Crystal & Symmetry & Method & Minimum optical phonon frequency ω_min at the Γ point (imaginary modes negative) [cm^-1] \\
\hline
Sr2Fe2OSe2F2 & I4/mmm & r²SCAN & 72.46 \\